Calculated properties

Nb3 O10 V1 (P1, #1), (001) in-plane biaxial strain of -1.6% by r2SCAN meta-GGA → energy relative to the unstrained cell 4.859 meV/atom, mean in-plane stress, positive in tension -3.934 GPa
Cd4Se3Te (Cm), +1.2% biaxial strain in the (100) plane by Stillinger-Weber (force field) → energy relative to the unstrained cell 2.666 meV/atom, mean in-plane stress, positive in tension 1.206 GPa
Cs2 Se4 Tl1 V1 (I-42m, #121), -0.75% [110] uniaxial strain by MACE-MPA-0+D3(BJ) (machine-learned potential) → energy relative to the unstrained cell 0.040 meV/atom, uniaxial stress, positive in tension -0.043 GPa
Sn2Ge5Se3Te4 (Cm), +2% biaxial strain in the (100) plane by SevenNet-l3i5 (machine-learned potential) → energy relative to the unstrained cell 3.245 meV/atom, mean in-plane stress, positive in tension 0.872 GPa
O8 Si2 Sn1 Zr1 (I-4, #82), (001) in-plane biaxial strain of +1.5% by rigid-ion Morse (force field) → energy relative to the unstrained cell 7.493 meV/atom, mean in-plane stress, positive in tension 7.787 GPa
HfZr2SiC4 (P3m1), -0.75% biaxial strain in the (11-20) plane by DFT-LDA → energy relative to the unstrained cell 1.342 meV/atom, mean in-plane stress, positive in tension -1.968 GPa
N1 Ni2 Si2 Sr1 (I4/mmm, #139), under uniaxial strain of +3% in the [100] direction, other dimensions fixed by MACE-MPA-0 (machine-learned potential) → energy relative to the unstrained cell 5.843 meV/atom, uniaxial stress, positive in tension 4.195 GPa
silica (P6_322, #182), +0.8% [0001] uniaxial strain by DFT (PBEsol) → energy relative to the unstrained cell 0.680 meV/atom, uniaxial stress, positive in tension 1.724 GPa
Ca1 Cd2 Cs2 Se4 (C2/m, #12), (010) in-plane biaxial strain of -1% by DFT (PBEsol) → energy relative to the unstrained cell 0.923 meV/atom, mean in-plane stress, positive in tension -0.481 GPa
Pb2 S2 Sn1 Te1 (P-3m1, #164), under uniaxial strain of +2.4% in the [0001] direction, other dimensions fixed by DFT (PBEsol) → energy relative to the unstrained cell 3.458 meV/atom, uniaxial stress, positive in tension 1.774 GPa